DFT results

Formula, Space group, Theory, Result
orthorhombic ZnMgTe2, Pmn21, rSCAN, unit cell volume 249.0 Å³; number of formula units Z 2
HfZrPt2S8, C2/m, HSE06+D3(BJ), volume of the conventional unit cell 464.2 Å³; number of atoms in the cell 24
orthorhombic SnTiS4, Imma, AM05, conventional cell volume 522.1 Å³; number of formula units Z 4
trigonal Zn3PbLi2O6, P31m, r2SCAN+rVV10, unit cell volume 143.3 Å³; number of atoms in the cell 12; volume per atom 11.94 Å³
tetragonal MnPrSi, P4/nmm, DFT (r2SCAN), cell volume 128.6 Å³; number of atoms in the cell 6
LaRu3B2, P6/mmm, DFT (r2SCAN), unit cell volume (6 atoms) 81.42 Å³
Ce2NiSi3, P-6m2, SevenNet-l3i5 (machine-learned potential), unit cell volume (6 atoms) 115.4 Å³
cubic AlP, -, DFT (r2SCAN), unit cell volume (8 atoms) 164.5 Å³
Ca2Sn2GeTe5, R-3m, DFT (r2SCAN), cell volume V (hexagonal axes) 942.3 Å³; number of formula units Z 3
RbMgAsBr6, P312, r2SCAN+SOC, volume of the unit cell (Z = 1) 317.8 Å³
AgGaP2Se5S, P1, PET-OMat-S+D3(BJ) (machine-learned potential), unit cell volume 228.1 Å³; number of atoms in the cell 10
tetragonal NbTlNa2O4, I-42m, MS-PBEl, conventional cell volume (16 atoms) 279.5 Å³